DFT results

crystal  space group  functional  result
A15 Mo3Al  Pm-3n, No. 223  GGA-PBE  cell volume 122.5 Å³; number of formula units Z 2; volume per atom 15.31 Å³
monoclinic hafnium titanate  Pm, No. 6  HSE  cell volume (6 atoms) 61.35 Å³; volume per atom 10.23 Å³
orthorhombic GaAlP2  Pmc21, No. 26  HSE  cell volume 163.8 Å³; number of atoms in the cell 8
tetragonal InTi2N2  P4/nmm, No. 129  r²SCAN  cell volume 132.2 Å³; number of formula units Z 2
orthorhombic Cu2Au3Sn  Cmmm, No. 65  HSE  cell volume 200.0 Å³; number of formula units Z 2
Ta2Si3  C2/m  r²SCAN  cell volume 149.7 Å³; number of atoms in the cell 10
monoclinic Tl3LaNp2Se6  C2/m, No. 12  r2SCAN+rVV10  cell volume 734.4 Å³; number of atoms in the cell 24; volume per atom 30.60 Å³
HfWV2O8  Pmmm  LDA  cell volume 127.5 Å³; number of formula units Z 1
Ni3Au2AgBi2  Amm2  r²SCAN  cell volume 287.5 Å³; number of formula units Z 2
orthorhombic Gd3Pb7  Cmmm, No. 65  HSE  cell volume (Z = 2) 575.5 Å³
triclinic K2Au2SnS4  P-1, No. 2  HSE  cell volume 522.2 Å³; number of atoms in the cell 18; volume per atom 29.01 Å³
orthorhombic Ba2CaF6  Immm, No. 71  optB88-vdW  cell volume (Z = 2) 326.0 Å³